* SnPb2RbCs3Si (space group Cc): r2SCAN+rVV10 density 4.85 g/cm³, energy above competing phases 63 meV/atom, cohesive energy 2.49 eV/atom
* Cu3NiTi (space group Cm): r2SCAN density 8.23 g/cm³, cohesive energy 4.38 eV/atom, states at Fermi level 0.378 per eV per atom
* Co7Fe (space group Im-3m): r2SCAN density 8.79 g/cm³, energy above competing phases 4 meV/atom, cohesive energy 4.77 eV/atom, states at Fermi level 0.83 per eV per atom
* SnPdGe (space group Cmce): r2SCAN density 8.39 g/cm³, energy above competing phases 132 meV/atom, cohesive energy 3.95 eV/atom, states at Fermi level 0.38 per eV per atom